Computed values

FeLa2BaO6 (space group R-3, rhombohedral) was studied in PET-OMat-S (machine-learned potential), where its volume of the conventional unit cell (hexagonal axes) equals 490.9 Å³ and its number of atoms in the cell equals 30. Within PBEsol, InPbCsBr6 (space group P312, trigonal) is found to have a volume of the conventional unit cell (9 atoms) of 373.0 Å³. GaInHf4P2 (space group P-6m2, hexagonal) was studied in r2SCAN, where its volume of the conventional unit cell equals 158.1 Å³ and its number of formula units Z equals 1. Within HSE06, Ga2Li2YCa (space group P-3m1, trigonal) is found to have a volume of the conventional unit cell of 136.5 Å³, a number of atoms in the cell of 6 and a volume per atom of 22.75 Å³. Pd4Cu2TiY (space group Pmm2, orthorhombic) was studied in r2SCAN, where its volume of the conventional unit cell equals 124.2 Å³, its number of atoms in the cell equals 8 and its volume per atom equals 15.53 Å³. Within HISS, SrIn6Zn4 (space group P-6m2) is found to have a volume of the conventional unit cell (Z = 1) of 254.9 Å³. MnP-type nickel germanide was studied in r2SCAN, where its volume of the conventional unit cell equals 106.2 Å³, its number of formula units Z equals 4 and its volume per atom equals 13.28 Å³. Ta3Sn (space group Pm-3n) was studied in PET-OMat-S (machine-learned potential), where its volume of the conventional unit cell equals 150.7 Å³, its number of atoms in the cell equals 8 and its volume per atom equals 18.84 Å³. Within r2SCAN, SnHgCa2 (space group Fm-3m, cubic) is found to have a volume of the conventional unit cell (Z = 4) of 447.8 Å³. Al2Fe3Si4 (space group Cmcm, orthorhombic) was studied in PET-OMat (a learned potential that was trained on PBE), at its own relaxed structure and not DFT's, where its volume of the conventional unit cell equals 450.0 Å³, its number of formula units Z equals 4 and its volume per atom equals 12.50 Å³. Within PBEsol, MnCu4Te2Se2 (space group C2, monoclinic) is found to have a volume of the conventional unit cell (18 atoms) of 368.1 Å³. Within r2SCAN, HgSe (mercury selenide) (space group P4_2/mnm, tetragonal) is found to have a volume of the conventional unit cell (Z = 4) of 250.3 Å³ and a volume per atom of 31.28 Å³. Within rev-vdW-DF2, W3O5Se4 (space group Amm2, orthorhombic) is found to have a volume of the conventional unit cell of 536.9 Å³ and a number of atoms in the cell of 24. Within RPBE, AuAg3Sn4 (space group P2/m) is found to have a volume of the conventional unit cell of 197.7 Å³ and a number of formula units Z of 1. WTeO6 (space group P4mm, tetragonal) was studied in PET-OMAD-S (machine-learned potential), where its volume of the conventional unit cell equals 114.1 Å³ and its number of atoms in the cell equals 8. Within MACE-MPA-0 (machine-learned potential), V2TiZrO8 (space group Cm, monoclinic) is found to have a volume of the conventional unit cell of 312.8 Å³ and a number of formula units Z of 2.